Simulation summary

r²SCAN run on Ta3Sc2MgN6 (C2/m, no. 12) finished: mean atomic volume = 10.7 Å3/atom
r²SCAN run on Ba4YZn5 (P4/mmm) finished: rigidity modulus = 18.1 GPa, elastic modulus = 44.7 GPa, Poisson ratio (ν) = 0.24, crystallographic density Dx = 5.16 g/cm^3, bulk modulus B = 28.1 GPa, universal anisotropy index (5G_V/GR + KV/KR − 6) = 0.24
r2SCAN+D3(BJ) run on C7H9NO6S (P-1, no. 2), under an applied pressure of 0.5 GPa finished: distance from S to its farthest first-shell neighbor = 1.572 Å, (V − V0)/V0 = -2.249 %
PBEsol run on ordered Mg0.8Zn0.2O (I4/m, no. 87) (remark: without LO-TO splitting) finished: highest phonon wavenumber at q = 0 (without LO–TO splitting) = 518 cm^-1
PBEsol run on ScSb (P63/mmc), at 1 GPa finished: phonon contribution to the basal-plane electrical resistivity at 300 K = 14.85 μΩ cm, phonon-limited resistivity along the c axis at 300 K = 25.07 μΩ cm, dimensionless electron–phonon coupling λel-ph = 0.103, mean free path of electrons at 300 K = 23.73 nm
r²SCAN run on CrLa6Ge2S14 (P1, no. 1) finished: VB1–VB2 splitting in the spin channel of the VBM = 1.11 eV
r²SCAN run on sodium zirconium phosphate (R-3c, no. 167) finished: calculated E_gap = 4.98 eV
r2SCAN+rVV10 run on BaSi2S5 (Fd-3m, no. 227) finished: ΔE_hull = 0.0 meV per atom, atomisation energy per atom = 4.69 eV/atom, crystallographic density Dx = 2.96 g/cm^3
PBEsol run on NiLi5N2 (P-3m1, no. 164) finished: rigidity modulus = 36 GPa, elastic modulus = 90 GPa
SevenNet-0 (machine-learned potential) run on W2CoPd4Cu (P4/mmm) finished: elastic stiffness c44 = 74.85 GPa, Poisson's ratio (Voigt–Reuss–Hill average) = 0.365
r2SCAN with HSE06 band edges run on TiLa2O5 (Pnma, no. 62), Ti-on-La antisite defect (TiLa), 4c site (0.1, 0.25, 0.22), most favorable growth conditions for this defect finished: formation energy E_f of the defect with charge 0 for a Fermi level at the top of the valence band = 2.14 eV, formation energy E_f of the defect with charge -1 for a Fermi level at the top of the valence band = 6.66 eV
r2SCAN+rVV10 run on Y8Te4SeS3 (R-3m, no. 166) finished: unscreened free-electron (Drude) plasma energy = 2.26 eV, minimum unscreened ħω_p over polarizations = 1.29 eV, lowest plasmon energy = 16.69 eV, total solar absorptance of an opaque surface = 49 %, luminous transmittance T_lum for a 10 nm thin film = 43 %, spectral width of the indefinite-permittivity range = 0.80 eV
r²SCAN run on W3TiN6 (P63/mcm, no. 193) finished: bulk modulus = 240 GPa
HSE06 run on hafnium silicate (I41/amd, no. 141), F substituting for O neighboring a Si vacancy (FO–VSi) (remark: the host may rearrange around F_O–v_Si(+2); a lower state of F_O–v_Si(+2) may be missing; F_O–v_Si can rearrange into a lower defect; v_Si(+1) can rearrange into a lower defect; the host may rearrange around v_Si(+1); v_Si can rearrange into a lower defect) finished: association energy (F_O^1+ + V_Si^1+ ⇌ (F_O-V_Si)^2+, energy cost of separating the pair) = 3.46 eV
HSE06 run on Ti2Eu2BaO7 (I4/mmm, no. 139) finished: calculated smallest valence-to-conduction band separation at the same k-point = 0.73 eV
HSE06 + spin-orbit coupling run on Ag2BaGeSeS3 (P1, no. 1), conduction electrons finished: thermopower at 300 K for a doping level of 1e+18 cm⁻³ = -349 μV K⁻¹, thermopower at 300 K for a doping level of 1e+19 cm⁻³ = -179 μV K⁻¹, thermopower at 300 K for a doping level of 1e+20 cm⁻³ = -73 μV K⁻¹
a fit to the RPA's screening (on r2SCAN's bands) run on Al2ZnGeN4 (Pmn21, no. 31) finished: range-separation parameter μ = 1.40 Å⁻¹
HSE06 run on GeAsS (Pnna), F on S's site (remark: further charges may be stable) finished: (1−/1+) charge transition level above the VBM = 1.53 eV, (1−/1+) charge transition level below the CBM = 1.05 eV
r2SCAN+rVV10 run on AgCs2Br7 (I4/mmm, no. 139) finished: electron band mass = 0.21 mₑ
r²SCAN run on RuCdBa3O6 (R-3c, no. 167) finished: slope of Eg versus pressure = -10.7 meV/GPa, calculated band gap volume deformation potential = 1.11 eV, calculated V(∂Eg^dir/∂V) = 0.99 eV, logarithmic derivative of the magnetic moment with respect to volume = 0.09, bulk modulus B = 104 GPa
r2SCAN shifted to the HSE06 gap run on Tc2PdTlO8 (P-1, no. 2) finished: calculated absorption onset relative to the band gap = 0.01 eV, threshold energy for direct absorption of 10 per micrometer = 1.37 eV, α at 589 nm (direct transitions only) = 23 per μm, limiting efficiency of a 0.5-micrometre-thick solar cell based on the direct absorption spectrum = 33.4 %
r²SCAN run on Zr3Zn (Pmma) finished: spectral width of the indefinite-permittivity range = 0.00 eV, average imaginary part of the interband relative permittivity (800–2500 nm) = 49
r2SCAN+rVV10 run on rhombohedral diyttrium carbide (0001) on top of MAX-phase V2GaC(0001) finished: ideal work of separation = 3.13 J m⁻², shortest interfacial contact distance = 2.87 Å, V_CPD = -0.196 eV
r²SCAN run on TaCu5 (P-62m) finished: density of states within about 0.2 eV of the Fermi energy = 0.399 states/eV per atom
r²SCAN run on CdCaNa2F6 (P21/c, no. 14) finished: unsigned quadrupole coupling constant (QCC) of Ca = 1.51 MHz, frequency of the uppermost Ca NQR line = 0.322 MHz, principal component of the electric field gradient at the cadmium site = 4.10 ×10²¹ V/m², quadrupole asymmetry parameter for cadmium = 0.12
HSE06 run on Ba2YO3F (P4/nmm), Sr substituting for Ba (5-fold site), 1 in 8 finished: calculated widest band gap in the vicinity of the Fermi level = 4.932 eV, calculated E_LUMO − E_HOMO = 4.932 eV
r²SCAN run on ZrYGe (P4/nmm, no. 129) finished: average imaginary part of the interband relative permittivity (800–2500 nm) = 23
r²SCAN run on ZnCuF4 (Cmmm, no. 65) finished: mean atomic volume = 11.3 Å3/atom
r²SCAN run on Nd3Si2O8Cl (C2/c, no. 15), absolute temperature 300 K finished: median mean free path of heat-carrying phonons = 16 nm, v_median of heat-carrying phonons = 2.6 km s⁻¹, median τ of heat-carrying phonons = 5.2 ps
r²SCAN run on scandium selenite (P63/m, no. 176) finished: formation energy = -1.94 eV/atom; vs measured: Sc2(SeO3)3 (amorphous): formation enthalpy = -660.91 kcal/mol (298 K, solution calorimetry)
r2SCAN with HSE06 band edges run on calcium cyanamide (R-3m, no. 166), Ca interstitial (Ca_i) (remark: further charges may be stable) finished: number of unpaired electrons in the +2 charge state = 0.00, number of unpaired electrons in the +1 charge state = 1, number of unpaired electrons in the 0 charge state = 0.00
r²SCAN run on RbCrUO9N (P21/c, no. 14) finished: electron effective mass along [010] = 9.5 mₑ, me* along c = 9.9 mₑ